Simulation summary

- Zr4C3 [C2/m, no. 12], spin-orbit: if heavy: r2SCAN 300 K resistivity of 8-nm-wide square nanowires from r2SCAN, corrected for spin-orbit interaction where applicable 28.0 μΩ-cm
- Sr3Au2Ga3 [Cmcm, no. 63]: r2SCAN unscreened free-electron (Drude) plasma energy 3.04 eV, lowest principal unscreened plasma frequency 2.05 eV, energy of the lowest-lying plasmon 11.53 eV, −ε_1/ε_2 at 633 nm 0.61, solar absorptance α_s (opaque) 37 %, daylight transmittance of a 10 nm film 40 %
- Tl4SbBr7 [C2/m, no. 12]: r2SCAN+rVV10 average Bader volume of Tl 33.6 Å³, average Bader volume of Sb 19.5 Å³, average Bader volume of Br 36.4 Å³
- ScCo5P3 [Pnma, no. 62]: r2SCAN (remark: metallic, and in good metals electrons carry most of the heat) Pugh's ratio B/G 1.78, longitudinal sound velocity 7.35 km/s, shear wave velocity 4.16 km/s, Debye sound velocity v_D 4.63 km/s, θ_D 611 K, minimum lattice thermal conductivity 1.7 W/(m K)
- Ba2YBi2 [Ibam, no. 72]: r2SCAN+rVV10 average Bader volume of Ba 33.9 Å³, average Bader volume of Y 21.6 Å³, average Bader volume of Bi 61.8 Å³
- BeF2(10-10) on rhombohedral Ga2O3(10-11): r2SCAN+rVV10 work of separation 1.35 J/m^2, shortest film–substrate distance 1.58 angstrom, interfacial dipole shift 0.442 eV
- C17H14CuN3S [P-1, no. 2]: r2SCAN+rVV10 C45 1.6 GPa, C46 -0.2 GPa, C56 0.9 GPa
- Y2Pt4AgGa3 [P-4m2, no. 115]: r2SCAN CIELAB lightness L* 77, CIE 1976 a* coordinate 3, CIE 1976 b* coordinate 13, CIELAB chroma C* 13
- La2RhPdAs2O2 [P-4m2, no. 115]: r2SCAN Fermi-level DOS projected onto O 2p orbitals (per eV per O atom) 0.033
- Cr5Rh6Al [Immm, no. 71]: r2SCAN mean net atomic charge of Cr from Bader analysis 0.85 e, mean net atomic charge of Rh from Bader analysis -1.04 e, mean net atomic charge of Al from Bader analysis 2.00 e
- orthorhombic BiSbSe3 [Pnma], interstitial Se: r2SCAN+rVV10 with HSE06 band edges (remark: further charges may be stable) (4+/3+) CTL above the VBM 0.18 eV, (4+/3+) CTL below the CBM 1.16 eV, (3+/2+) CTL above the VBM 0.21 eV, (3+/2+) CTL below the CBM 1.12 eV, (2+/0) CTL above the VBM 0.51 eV, (2+/0) CTL below the CBM 0.83 eV
- La2InGa4Al3 [P-4m2]: r2SCAN incompressibility 69 GPa